monoclinic calcium metavanadate in #12 by PBEsol -> conventional cell volume 261.6 Å³, number of formula units Z 2
AgHg2InSe4 in I-42m by PBEsol -> conventional cell volume 448.9 Å³, number of atoms in the cell 16
tetragonal In₂AlP₂As in #119 by GFN1-xTB (tight binding) -> conventional cell volume (Z = 2) 297.2 Å³
monoclinic PtPd₄Bi in #12 by PBEsol -> conventional cell volume 192.9 Å³, number of formula units Z 2, volume per atom 16.07 Å³
orthorhombic TiTaW₂Si₂ in #42 by PBEsol -> conventional cell volume 354.2 Å³, number of atoms in the cell 24, volume per atom 14.76 Å³
α-stannous selenide in #62 by optB88-vdW -> conventional cell volume (8 atoms) 224.9 Å³
tetragonal ZrRh₂Cu in #123 by r2SCAN -> conventional cell volume 59.00 Å³, number of formula units Z 1
monoclinic K₂MgSnO₄ in #13 by HSE06 -> conventional cell volume 214.4 Å³, number of atoms in the cell 16
trigonal titanium(IV) oxide in #152 by rigid-ion Morse (force field) -> conventional cell volume 172.7 Å³, number of formula units Z 3
cubic SnSrTi₂O₆ in #225 by r2SCAN -> conventional cell volume 480.7 Å³, number of atoms in the cell 40
Ba2Au5SbAs2 in P-4m2 by PBEsol -> conventional cell volume (Z = 1) 245.9 Å³, volume per atom 24.59 Å³
tetragonal Ni₂AgCu₃ in #123 by r2SCAN -> conventional cell volume (Z = 1) 72.29 Å³
tetragonal TiMn₂Rh in #99 by r2SCAN -> conventional cell volume (8 atoms) 117.8 Å³
HfSi2N4 in Cc by PBE -> conventional cell volume (Z = 4) 304.1 Å³
cubic K₃TeH in #221 by PBEsol -> conventional cell volume (5 atoms) 147.3 Å³
monoclinic GdBi₁₇Sb₆Se₃₆ in #6 by r2SCAN+rVV10 -> conventional cell volume 1752 Å³, number of atoms in the cell 60
monoclinic C₁₃H₁₀O₄S₂ in #11 by r2SCAN+rVV10 -> conventional cell volume 593.9 Å³, number of formula units Z 2
LaY4Ag in P4/mmm by r2SCAN -> conventional cell volume 186.0 Å³, number of formula units Z 1
rhombohedral K₂Ge₂O₃ in #166 by HSE06 -> conventional cell volume (hexagonal axes, 21 atoms) 394.0 Å³
Mg3Ag3Zn2 in Immm by PBEsol -> conventional cell volume 269.1 Å³, number of formula units Z 2
hexagonal CsOs₃O₉ in #191 by r2SCAN -> conventional cell volume (13 atoms) 172.8 Å³
rhombohedral LaCl₂I in #166 by HSE06+D3(BJ) -> conventional cell volume (hexagonal axes) 701.8 Å³, number of formula units Z 6
tetragonal V₂CrFe₉ in #123 by r2SCAN (remark: doubtful) -> conventional cell volume 143.9 Å³, number of atoms in the cell 12
hexagonal SrAu₃Zn₂ in #191 by r2SCAN -> conventional cell volume 120.6 Å³, number of atoms in the cell 6, volume per atom 20.10 Å³